When BaBiCuTe3 in P2_1/m is calculated with r2SCAN+rVV10, the B/G ratio is 1.80, the P-wave velocity VP is 3.06 km/s, the transverse sound velocity is 1.73 km/s, the average speed of sound is 1.92 km/s, the characteristic Debye temperature Θ is 178 K and the minimum lattice contribution to the thermal conductivity is 0.35 W/(m·K). We ran DFT (r2SCAN) on CoPtRhV in Pmmm (remark: metallic, and in good metals electrons carry most of the heat) and found that its B/G ratio is 1.67, its P-wave velocity VP is 5.46 km/s, its transverse sound velocity is 3.15 km/s, its average speed of sound is 3.50 km/s, its characteristic Debye temperature Θ is 439 K and its minimum lattice contribution to the thermal conductivity is 1.2 W/(m·K). When Ga6YZr in P4/mmm is calculated with DFT (r2SCAN) (remark: metallic, and in good metals electrons carry most of the heat), the B/G ratio is 2.32, the P-wave velocity VP is 4.46 km/s, the transverse sound velocity is 2.33 km/s, the average speed of sound is 2.61 km/s, the characteristic Debye temperature Θ is 296 K and the minimum lattice contribution to the thermal conductivity is 0.74 W/(m·K). When Ag5In in C2/m is calculated with DFT (r2SCAN) (remark: metallic, and in good metals electrons carry most of the heat), the B/G ratio is 3.81, the P-wave velocity VP is 3.61 km/s, the transverse sound velocity is 1.59 km/s, the average speed of sound is 1.79 km/s, the characteristic Debye temperature Θ is 204 K and the minimum lattice contribution to the thermal conductivity is 0.55 W/(m·K). When Ag7PS6 in P213 is calculated with DFT (r2SCAN), the B/G ratio is 3.52, the P-wave velocity VP is 3.44 km/s, the transverse sound velocity is 1.56 km/s, the average speed of sound is 1.76 km/s, the characteristic Debye temperature Θ is 192 K and the minimum lattice contribution to the thermal conductivity is 0.49 W/(m·K). When CaZn2Zr in P4/mmm is calculated with DFT (r2SCAN) (remark: metallic, and in good metals electrons carry most of the heat), the B/G ratio is 1.75, the P-wave velocity VP is 4.73 km/s, the transverse sound velocity is 2.70 km/s, the average speed of sound is 3.00 km/s, the characteristic Debye temperature Θ is 324 K and the minimum lattice contribution to the thermal conductivity is 0.74 W/(m·K). We ran DFT (r2SCAN) on CrSb5Zr10 in I422 (remark: metallic, and in good metals electrons carry most of the heat) and found that its B/G ratio is 2.00, its P-wave velocity VP is 5.06 km/s, its transverse sound velocity is 2.77 km/s, its average speed of sound is 3.09 km/s, its characteristic Debye temperature Θ is 329 K and its minimum lattice contribution to the thermal conductivity is 0.75 W/(m·K). We ran DFT (r2SCAN) on AuInTi2 in P4/mmm (remark: metallic, and in good metals electrons carry most of the heat) and found that its B/G ratio is 2.29, its P-wave velocity VP is 4.61 km/s, its transverse sound velocity is 2.42 km/s, its average speed of sound is 2.71 km/s, its characteristic Debye temperature Θ is 308 K and its minimum lattice contribution to the thermal conductivity is 0.77 W/(m·K). When InPd2Si in Pmmn is calculated with DFT (r2SCAN) (remark: metallic, and in good metals electrons carry most of the heat), the B/G ratio is 3.14, the P-wave velocity VP is 4.47 km/s, the transverse sound velocity is 2.11 km/s, the average speed of sound is 2.38 km/s, the characteristic Debye temperature Θ is 273 K and the minimum lattice contribution to the thermal conductivity is 0.72 W/(m·K). We ran r2SCAN+rVV10 on Bi2La4Ni in I4/mmm (remark: metallic, and in good metals electrons carry most of the heat) and found that its B/G ratio is 2.13, its P-wave velocity VP is 3.27 km/s, its transverse sound velocity is 1.76 km/s, its average speed of sound is 1.96 km/s, its characteristic Debye temperature Θ is 183 K and its minimum lattice contribution to the thermal conductivity is 0.37 W/(m·K). We ran r2SCAN+rVV10 on C20H18F4N2NiO6 in P-1 and found that its B/G ratio is 2.83, its P-wave velocity VP is 3.76 km/s, its transverse sound velocity is 1.84 km/s, its average speed of sound is 2.07 km/s, its characteristic Debye temperature Θ is 288 K and its minimum lattice contribution to the thermal conductivity is 0.90 W/(m·K). We ran DFT (r2SCAN) on Ba2O7V2 in P-1 and found that its B/G ratio is 2.48, its P-wave velocity VP is 4.57 km/s, its transverse sound velocity is 2.34 km/s, its average speed of sound is 2.62 km/s, its characteristic Debye temperature Θ is 309 K and its minimum lattice contribution to the thermal conductivity is 0.81 W/(m·K). We ran DFT (r2SCAN) on Cr8Ta3Ti in R3m (remark: metallic, and in good metals electrons carry most of the heat) and found that its B/G ratio is 2.77, its P-wave velocity VP is 5.98 km/s, its transverse sound velocity is 2.95 km/s, its average speed of sound is 3.31 km/s, its characteristic Debye temperature Θ is 414 K and its minimum lattice contribution to the thermal conductivity is 1.2 W/(m·K). We ran DFT (r2SCAN) on La3Ni8Ag in R3m (remark: metallic, and in good metals electrons carry most of the heat) and found that its B/G ratio is 3.18, its P-wave velocity VP is 4.31 km/s, its transverse sound velocity is 2.03 km/s, its average speed of sound is 2.28 km/s, its characteristic Debye temperature Θ is 273 K and its minimum lattice contribution to the thermal conductivity is 0.75 W/(m·K). When BaBiFMg in P4/nmm is calculated with r2SCAN+rVV10, the B/G ratio is 1.64, the P-wave velocity VP is 3.51 km/s, the transverse sound velocity is 2.04 km/s, the average speed of sound is 2.26 km/s, the characteristic Debye temperature Θ is 226 K and the minimum lattice contribution to the thermal conductivity is 0.48 W/(m·K). When Al2GeO4 in Ama2 is calculated with DFT (r2SCAN), the B/G ratio is 1.70, the P-wave velocity VP is 5.77 km/s, the transverse sound velocity is 3.32 km/s, the average speed of sound is 3.68 km/s, the characteristic Debye temperature Θ is 458 K and the minimum lattice contribution to the thermal conductivity is 1.2 W/(m·K). When α-BiBr is calculated with r2SCAN+rVV10, the B/G ratio is 2.01, the P-wave velocity VP is 2.12 km/s, the transverse sound velocity is 1.16 km/s, the average speed of sound is 1.29 km/s, the characteristic Debye temperature Θ is 118 K and the minimum lattice contribution to the thermal conductivity is 0.23 W/(m·K). When AgPtAsS2 in Cmc21 is calculated with DFT (r2SCAN), the B/G ratio is 4.10, the P-wave velocity VP is 4.22 km/s, the transverse sound velocity is 1.81 km/s, the average speed of sound is 2.05 km/s, the characteristic Debye temperature Θ is 227 K and the minimum lattice contribution to the thermal conductivity is 0.60 W/(m·K). When Ca2MnNbO6 in P2_1/m is calculated with r2SCAN+U, the B/G ratio is 1.88, the P-wave velocity VP is 7.66 km/s, the transverse sound velocity is 4.27 km/s, the average speed of sound is 4.75 km/s, the characteristic Debye temperature Θ is 622 K and the minimum lattice contribution to the thermal conductivity is 1.7 W/(m·K). We ran DFT (r2SCAN) on Bi3Mg2O14Sb3 in R-3m and found that its B/G ratio is 1.87, its P-wave velocity VP is 6.14 km/s, its transverse sound velocity is 3.43 km/s, its average speed of sound is 3.81 km/s, its characteristic Debye temperature Θ is 486 K and its minimum lattice contribution to the thermal conductivity is 1.3 W/(m·K). We ran DFT (r2SCAN) on MgSn in R-3m (remark: metallic, and in good metals electrons carry most of the heat) and found that its B/G ratio is 2.11, its P-wave velocity VP is 4.04 km/s, its transverse sound velocity is 2.18 km/s, its average speed of sound is 2.43 km/s, its characteristic Debye temperature Θ is 251 K and its minimum lattice contribution to the thermal conductivity is 0.56 W/(m·K). We ran r2SCAN+rVV10 on SeTe3Ti2 in Pm (remark: metallic, and in good metals electrons carry most of the heat) and found that its B/G ratio is 1.48, its P-wave velocity VP is 3.11 km/s, its transverse sound velocity is 1.86 km/s, its average speed of sound is 2.05 km/s, its characteristic Debye temperature Θ is 206 K and its minimum lattice contribution to the thermal conductivity is 0.43 W/(m·K). We ran DFT (r2SCAN) on AuPSe2Y4 in P2/m (remark: metallic, and in good metals electrons carry most of the heat) and found that its B/G ratio is 2.05, its P-wave velocity VP is 4.51 km/s, its transverse sound velocity is 2.45 km/s, its average speed of sound is 2.73 km/s, its characteristic Debye temperature Θ is 281 K and its minimum lattice contribution to the thermal conductivity is 0.62 W/(m·K). When CaCrO4 in Cmcm is calculated with DFT (r2SCAN), the B/G ratio is 1.97, the P-wave velocity VP is 5.19 km/s, the transverse sound velocity is 2.85 km/s, the average speed of sound is 3.18 km/s, the characteristic Debye temperature Θ is 382 K and the minimum lattice contribution to the thermal conductivity is 0.99 W/(m·K). When CSeTiZr in P6_3mc is calculated with DFT (r2SCAN) (remark: metallic, and in good metals electrons carry most of the heat), the B/G ratio is 1.43, the P-wave velocity VP is 7.02 km/s, the transverse sound velocity is 4.23 km/s, the average speed of sound is 4.67 km/s, the characteristic Debye temperature Θ is 565 K and the minimum lattice contribution to the thermal conductivity is 1.4 W/(m·K). We ran DFT (r2SCAN) on AsO6RhSr in P312 and found that its B/G ratio is 2.28, its P-wave velocity VP is 5.94 km/s, its transverse sound velocity is 3.13 km/s, its average speed of sound is 3.50 km/s, its characteristic Debye temperature Θ is 441 K and its minimum lattice contribution to the thermal conductivity is 1.2 W/(m·K). We ran r2SCAN+rVV10 on CHCl3 in Pnma and found that its B/G ratio is 1.75, its P-wave velocity VP is 2.90 km/s, its transverse sound velocity is 1.65 km/s, its average speed of sound is 1.84 km/s, its characteristic Debye temperature Θ is 204 K and its minimum lattice contribution to the thermal conductivity is 0.48 W/(m·K). We ran r2SCAN+rVV10 on AuBi2Ce in P4/nmm (remark: metallic, and in good metals electrons carry most of the heat) and found that its B/G ratio is 2.42, its P-wave velocity VP is 2.94 km/s, its transverse sound velocity is 1.52 km/s, its average speed of sound is 1.70 km/s, its characteristic Debye temperature Θ is 169 K and its minimum lattice contribution to the thermal conductivity is 0.37 W/(m·K). When La7Rh4Ir in Cm is calculated with DFT (r2SCAN) (remark: metallic, and in good metals electrons carry most of the heat), the B/G ratio is 3.43, the P-wave velocity VP is 3.24 km/s, the transverse sound velocity is 1.48 km/s, the average speed of sound is 1.67 km/s, the characteristic Debye temperature Θ is 164 K and the minimum lattice contribution to the thermal conductivity is 0.38 W/(m·K). We ran r2SCAN+rVV10 on C14H20Cl2N2Na2O7S2 in C2 and found that its B/G ratio is 1.97, its P-wave velocity VP is 4.09 km/s, its transverse sound velocity is 2.25 km/s, its average speed of sound is 2.51 km/s, its characteristic Debye temperature Θ is 347 K and its minimum lattice contribution to the thermal conductivity is 1.0 W/(m·K). We ran DFT (r2SCAN) on AsCoLaN in P4/nmm (remark: metallic, and in good metals electrons carry most of the heat) and found that its B/G ratio is 1.83, its P-wave velocity VP is 5.72 km/s, its transverse sound velocity is 3.22 km/s, its average speed of sound is 3.58 km/s, its characteristic Debye temperature Θ is 425 K and its minimum lattice contribution to the thermal conductivity is 1.1 W/(m·K). We ran DFT (r2SCAN) on Ca2LaAg9 in R-3m (remark: metallic, and in good metals electrons carry most of the heat) and found that its B/G ratio is 3.31, its P-wave velocity VP is 3.62 km/s, its transverse sound velocity is 1.68 km/s, its average speed of sound is 1.89 km/s, its characteristic Debye temperature Θ is 203 K and its minimum lattice contribution to the thermal conductivity is 0.50 W/(m·K).